Simulation summary

MnAlSi in P4/nmm
functional: GGA-PBEsol
unit cell volume: 81.89 Å³
number of atoms in the cell: 6